Calculations on LaNi2RhGa4 in R-3m with r2SCAN yield a permittivity at 633 nm (ε1) of -0.46 and a permittivity at 633 nm (ε2) of 17.